Calculated properties

KAg2VO4 [C2/c] by r²SCAN+rVV10, without spin-orbit coupling, averaged at 300 K, over all directions → mean hole mass 1.63 mₑ